[DFT-PBEsol] Ga3Al (Pm-3m): formation energy = 0.03 eV per atom
[DFT (LDA)] ScInN2 (Cmmm, no. 65): formation energy = -1.10 eV per atom